Calculated properties

formula	symmetry	theory	result
Mo5Ta2Ti	I4/mmm	r²SCAN	E_above_hull 48 meV atom⁻¹; crystal binding energy relative to isolated atoms 6.23 eV atom⁻¹; total DOS at the Fermi energy 0.67 per eV per atom; bare electronic specific heat coefficient γ 12.72 mJ/(mol K²); mass density 11.45 g/cm³; ΔE_f with SOC -0.136 eV atom⁻¹
BiCu2La5	I4/mcm	r²SCAN	E_above_hull 42 meV atom⁻¹; crystal binding energy relative to isolated atoms 4.10 eV atom⁻¹; total DOS at the Fermi energy 0.90 per eV per atom; bare electronic specific heat coefficient γ 16.96 mJ/(mol K²); mass density 7.12 g/cm³; ΔE_f with SOC -0.378 eV atom⁻¹
Mo2V3Nb	P4/mmm	r²SCAN	E_above_hull 46 meV atom⁻¹; crystal binding energy relative to isolated atoms 5.35 eV atom⁻¹; total DOS at the Fermi energy 1.10 per eV per atom; bare electronic specific heat coefficient γ 15.60 mJ/(mol K²); mass density 8.21 g/cm³
AgRbCsBr4	Cmcm	r2SCAN+rVV10	E_above_hull 35 meV atom⁻¹; crystal binding energy relative to isolated atoms 2.85 eV atom⁻¹; total DOS at the Fermi energy 0.40 per eV per atom; bare electronic specific heat coefficient γ 6.65 mJ/(mol K²); mass density 4.37 g/cm³